First-principles data

| compound | space group | functional | conventional cell volume [Å³] | number of atoms in the cell |
|---|---|---|---|---|
| N | P63/mmc | vdW-DF | 81.78 | 4 |